Task: estimate the r2SCAN+U result for monoclinic Ga3VO6 (C2/m).
Answer: atomic volume 10.3 Å³/atom